DFT results

Within r2SCAN+rVV10, La₆Se₈Y (space group Fm3̄m, cubic) is found to have a bulk modulus of 65 GPa. Within r2SCAN, C₄CrTa₂Y (space group Cmcm, orthorhombic) is found to have a bulk modulus of 235 GPa.